Task: estimate the PET-OMat-S (machine-learned potential) result for LaNi<sub>4</sub>Zn (P-6m2, No. 187).
Answer: cell volume V 88.95 Å³ and number of formula units Z 1

Task: estimate the r²SCAN result for Nb<sub>3</sub>Co (Pm-3n, No. 223).
Answer: cell volume V (8 atoms) 130.5 Å³